DFT results

CoTe2 in P-3m1 by linear response in r²SCAN → EPC constant λ 0.49
hexagonal ReTc$_{3}$ in P-6m2, No. 187 by linear response in PBEsol → EPC constant λ 0.67
hexagonal Ca$_{3}$Au$_{5}$ in P-62m, No. 189 by linear response in PBEsol → EPC constant λ 0.23
rhombohedral Hf$_{2}$Ta$_{3}$Re in R-3m, No. 166 by linear response in PBEsol → EPC constant λ 0.54
orthorhombic ScIrSi$_{2}$ in Pnma, No. 62 by linear response in PBEsol → EPC constant λ 0.18
monoclinic YC$_{2}$ in C2/m, No. 12 by linear response in r²SCAN → EPC constant λ 0.18
half-Heusler CuCdSb by linear response in PBEsol → EPC constant λ 0.33
cubic Sc$_{2}$MgTl in Fm-3m, No. 225 by linear response in PBEsol → EPC constant λ 0.19